Ba2Cu3AgAs4 (P-4m2); r2SCAN; reflectance (450 nm): 37 %; reflectance (550 nm): 29 %; reflectance (633 nm): 29 %; reflectance (650 nm): 32 %